According to r2SCAN, with independent particles, orthorhombic Ru2Sc3Ge3 (Cmcm) has an Im(ñ) of the film at 365 nm of 2.59 and an index of refraction of the film at 365 nm of 2.85.